DFT results

When YIn2Al (P4/mmm) is calculated with r²SCAN, the energy above hull is 55 meV/atom, the cohesive energy is 3.58 eV/atom, the states at Fermi level is 0.45 per eV per atom, the unenhanced Sommerfeld coefficient is 4.24 mJ/(mol K²) and the density is 6.32 g/cm³.